First-principles data

* B2FeNb2 (Immm): r2SCAN meta-GGA energy above hull 73 meV/atom, cohesive energy 6.59 eV/atom, states at Fermi level 0.34 per eV per atom, unenhanced Sommerfeld coefficient 4.00 mJ/(mol K²), density 7.71 g/cm³
* Hf2GaAs3 (P-4m2): r2SCAN meta-GGA energy above hull 114 meV/atom, cohesive energy 4.83 eV/atom, states at Fermi level 0.28 per eV per atom, unenhanced Sommerfeld coefficient 4.02 mJ/(mol K²), density 9.74 g/cm³, formation energy with spin-orbit coupling -0.804 eV/atom
* CoNdSb2 (P4/nmm): r2SCAN meta-GGA energy above hull 87 meV/atom, states at Fermi level 0.39 per eV per atom, unenhanced Sommerfeld coefficient 3.64 mJ/(mol K²), density 7.83 g/cm³, net moment without 4f moments 0.00 μB per formula unit, formation energy with spin-orbit coupling -0.681 eV/atom
* As3Ba2Cu (Fmmm): r²SCAN+rVV10 energy above hull 57 meV/atom, cohesive energy 3.88 eV/atom, states at Fermi level 0.29 per eV per atom, unenhanced Sommerfeld coefficient 4.08 mJ/(mol K²), density 5.79 g/cm³
* STa2 (P4/nmm): r²SCAN+rVV10 energy above hull 50 meV/atom, cohesive energy 7.28 eV/atom, states at Fermi level 0.61 per eV per atom, unenhanced Sommerfeld coefficient 4.32 mJ/(mol K²), density 12.9 g/cm³, formation energy with spin-orbit coupling -0.703 eV/atom
* Ag2LaSc (P4/mmm): r2SCAN meta-GGA energy above hull 19 meV/atom, cohesive energy 3.67 eV/atom, states at Fermi level 0.81 per eV per atom, unenhanced Sommerfeld coefficient 7.60 mJ/(mol K²), density 7.12 g/cm³
* AgFeLa3 (C2/m): r2SCAN meta-GGA energy above hull 93 meV/atom, cohesive energy 3.88 eV/atom, states at Fermi level 0.86 per eV per atom, unenhanced Sommerfeld coefficient 10.10 mJ/(mol K²), density 6.54 g/cm³
* AlNi5Y12 (Immm): r2SCAN meta-GGA energy above hull 0.0 meV/atom, cohesive energy 4.52 eV/atom, states at Fermi level 0.93 per eV per atom, unenhanced Sommerfeld coefficient 39.4 mJ/(mol K²), density 5.20 g/cm³
* Ga2MnY6 (P-62m): r2SCAN meta-GGA energy above hull 61 meV/atom, cohesive energy 4.05 eV/atom, states at Fermi level 0.70 per eV per atom, unenhanced Sommerfeld coefficient 14.76 mJ/(mol K²), density 4.99 g/cm³
* Al2MgZn3 (C2/c): r2SCAN meta-GGA energy above hull 117 meV/atom, cohesive energy 2.19 eV/atom, states at Fermi level 0.29 per eV per atom, unenhanced Sommerfeld coefficient 4.14 mJ/(mol K²), density 4.72 g/cm³
* Sr4Bi2Sb (I-42d): r²SCAN+rVV10 energy above hull 25 meV/atom, cohesive energy 3.38 eV/atom, states at Fermi level 0.79 per eV per atom, unenhanced Sommerfeld coefficient 13.09 mJ/(mol K²), density 5.83 g/cm³, formation energy with spin-orbit coupling -1.157 eV/atom
* RhRuSbSc (F-43m): r2SCAN meta-GGA energy above hull 87 meV/atom, cohesive energy 5.28 eV/atom, states at Fermi level 0.39 per eV per atom, unenhanced Sommerfeld coefficient 3.68 mJ/(mol K²), density 9.41 g/cm³, formation energy with spin-orbit coupling -0.693 eV/atom
* La2Fe2Ga2C (C2/m): r2SCAN meta-GGA energy above hull 81 meV/atom, cohesive energy 4.72 eV/atom, states at Fermi level 0.25 per eV per atom, unenhanced Sommerfeld coefficient 4.06 mJ/(mol K²), density 6.65 g/cm³
* BaFeP (P4/nmm): r²SCAN+rVV10 energy above hull 130 meV/atom, cohesive energy 4.31 eV/atom, states at Fermi level 0.59 per eV per atom, unenhanced Sommerfeld coefficient 4.20 mJ/(mol K²), density 4.84 g/cm³
* AgBaSb2Zn (I-4m2): r²SCAN+rVV10 energy above hull 86 meV/atom, cohesive energy 3.07 eV/atom, states at Fermi level 0.34 per eV per atom, unenhanced Sommerfeld coefficient 4.05 mJ/(mol K²), density 6.80 g/cm³, formation energy with spin-orbit coupling -0.543 eV/atom
* Ge4La2V3 (P21/c): r2SCAN meta-GGA energy above hull 104 meV/atom, cohesive energy 4.71 eV/atom, states at Fermi level 0.55 per eV per atom, unenhanced Sommerfeld coefficient 11.70 mJ/(mol K²), density 6.76 g/cm³
* Rh6Ge2Si (P-62m): r2SCAN meta-GGA energy above hull 71 meV/atom, cohesive energy 5.50 eV/atom, states at Fermi level 0.81 per eV per atom, unenhanced Sommerfeld coefficient 17.19 mJ/(mol K²), density 10.41 g/cm³
* BiSb2Sc4Te (P2/m): r²SCAN+rVV10 energy above hull 12 meV/atom, cohesive energy 4.57 eV/atom, states at Fermi level 0.30 per eV per atom, unenhanced Sommerfeld coefficient 5.60 mJ/(mol K²), density 6.18 g/cm³, formation energy with spin-orbit coupling -1.128 eV/atom
* CrRhPdPt (P4mm): r2SCAN meta-GGA energy above hull 22 meV/atom, cohesive energy 4.89 eV/atom, states at Fermi level 0.71 per eV per atom, unenhanced Sommerfeld coefficient 6.72 mJ/(mol K²), density 13.31 g/cm³, formation energy with spin-orbit coupling -0.210 eV/atom
* GeNi2Sr2 (C2/c): r2SCAN meta-GGA energy above hull 125 meV/atom, cohesive energy 3.62 eV/atom, states at Fermi level 0.62 per eV per atom, unenhanced Sommerfeld coefficient 7.25 mJ/(mol K²), density 5.53 g/cm³
* Ga4La3Pt2 (C2/m): r2SCAN meta-GGA energy above hull 12 meV/atom, cohesive energy 4.84 eV/atom, states at Fermi level 0.36 per eV per atom, unenhanced Sommerfeld coefficient 7.56 mJ/(mol K²), density 8.84 g/cm³, formation energy with spin-orbit coupling -1.001 eV/atom
* WCo10B3 (Fm-3m): r2SCAN meta-GGA energy above hull 57 meV/atom, cohesive energy 5.38 eV/atom, states at Fermi level 0.53 per eV per atom, unenhanced Sommerfeld coefficient 17.5 mJ/(mol K²), density 9.62 g/cm³, formation energy with spin-orbit coupling -0.102 eV/atom
* Ni2Sn3Sr3 (C2/m): r2SCAN meta-GGA energy above hull 82 meV/atom, cohesive energy 3.57 eV/atom, states at Fermi level 0.55 per eV per atom, unenhanced Sommerfeld coefficient 10.32 mJ/(mol K²), density 5.62 g/cm³, formation energy with spin-orbit coupling -0.516 eV/atom
* ZnTi9S16 (Pc): r2SCAN meta-GGA energy above hull 8 meV/atom, cohesive energy 5.03 eV/atom, states at Fermi level 0.31 per eV per atom, unenhanced Sommerfeld coefficient 19.0 mJ/(mol K²), density 3.46 g/cm³ [experiment: ZnTi9S16 (cubic face-centered): density = 3.49 g/cm³ (calculated from lattice parameter, X-ray)]
* Mg4PdY5 (P4/mmm): r2SCAN meta-GGA energy above hull 23 meV/atom, cohesive energy 3.41 eV/atom, states at Fermi level 0.74 per eV per atom, unenhanced Sommerfeld coefficient 17.5 mJ/(mol K²), density 4.10 g/cm³
* B2Fe4MnP (I4/mcm): r2SCAN meta-GGA energy above hull 38 meV/atom, cohesive energy 5.03 eV/atom, states at Fermi level 0.58 per eV per atom, unenhanced Sommerfeld coefficient 10.88 mJ/(mol K²), density 7.05 g/cm³
* Ga3MnSr (Pm-3m): r2SCAN meta-GGA energy above hull 103 meV/atom, cohesive energy 3.06 eV/atom, states at Fermi level 0.07 per eV per atom, unenhanced Sommerfeld coefficient 0.75 mJ/(mol K²), density 5.52 g/cm³
* As4Co6Zn (P-6m2): r2SCAN meta-GGA energy above hull 116 meV/atom, cohesive energy 3.80 eV/atom, states at Fermi level 0.41 per eV per atom, unenhanced Sommerfeld coefficient 10.7 mJ/(mol K²), density 8.60 g/cm³
* Ti2Cr4Si5 (Ibam): r2SCAN meta-GGA energy above hull 0.0 meV/atom, cohesive energy 4.72 eV/atom, states at Fermi level 0.56 per eV per atom, unenhanced Sommerfeld coefficient 14.4 mJ/(mol K²), density 5.28 g/cm³
* In5Mg2Zr (I4/mmm): r2SCAN meta-GGA energy above hull 95 meV/atom, cohesive energy 2.78 eV/atom, states at Fermi level 0.45 per eV per atom, unenhanced Sommerfeld coefficient 8.56 mJ/(mol K²), density 6.42 g/cm³
* InOSr3 (C2/c): r²SCAN+rVV10 energy above hull 114 meV/atom, cohesive energy 3.65 eV/atom, states at Fermi level 0.35 per eV per atom, unenhanced Sommerfeld coefficient 4.10 mJ/(mol K²), density 4.11 g/cm³
* Ac2AsBr2 (R-3m): r²SCAN+rVV10 energy above hull 13 meV/atom, cohesive energy 4.74 eV/atom, states at Fermi level 0.31 per eV per atom, unenhanced Sommerfeld coefficient 3.65 mJ/(mol K²), density 6.48 g/cm³, formation energy with spin-orbit coupling -1.992 eV/atom